DFT results

Q: What does Stillinger-Weber (force field) give for Zn₂Cd₂SeTe₃ (R3m, No. 160) (4/4 SL)?
A: The atomic volume is 29.5 Å³ per atom.

Q: What does LDA give for BaSn₃Te₄ (Pm3̄m, No. 221)?
A: The atomic volume is 33.4 Å³ per atom.

Q: What does r²SCAN give for Cs₂SeI₄ (I4/mmm, No. 139)?
A: The atomic volume is 52.8 Å³ per atom.

Task: estimate the PBEsol result for BeCdO2 (I-42d) (at 6 GPa).
Answer: atomic volume 10.0 Å³ per atom